Simulation summary

Task: estimate the r2SCAN+rVV10 result for BaZrO₃ (110) on a CuGaTe₂ (110) substrate.
Answer: W_sep 1.09 J/m2, d_min (film–substrate) 1.88 Å and potential step due to the interface dipole -1.48 eV

Q: What does r²SCAN give for trigonal CaPb₂S₃ in P3̄m1?
A: The reciprocal of the direction-averaged inverse hole effective mass is 0.269 m_0.

Q: What does HSE06+BSE give for trigonal F₆GaHgRb in P312?
A: The lowest direct exciton binding energy is 2.113 eV, the energy of the lowest optically active exciton is 3.063 eV and the 589 nm refractive index with excitonic contributions included is 1.561.

Task: estimate the r²SCAN result for triclinic Cl₂Cu₃O₆Se₂ in P1̄.
Answer: nearest-neighbour Se–O distance 1.70 Å, nearest-neighbour Cu–O distance 1.91 Å and nearest-neighbour Cu–Cl distance 2.21 Å

Task: estimate the r²SCAN result for La4CoInBi in Cmcm.
Answer: reflectance (λ = 450 nm) 41 %, reflectance (λ = 550 nm) 46 %, reflectance (λ = 633 nm) 47 % and reflectance (λ = 650 nm) 47 %

Task: estimate the r2SCAN+U result for hexagonal Cr₂CuHO₄ in P6̄m2.
Answer: energy separation to the next valence band of the same spin 0.00 eV

Q: What does HSE give for Cu substituting for Ga in monoclinic gallium oxide (site multiplicity 4, Wyckoff letter i, coordinates 0.34, 0, 0.19) (remark: further charges may be stable)?
A: The trap level Et − Ev (0/1-) is 2.05 eV and the trap depth Ec − Et (0/1-) is 2.16 eV.

Task: estimate the r2SCAN+rVV10 result for Ba2PdAuBi2 in P-6m2.
Answer: DOS at the Fermi level 0.25 per eV per atom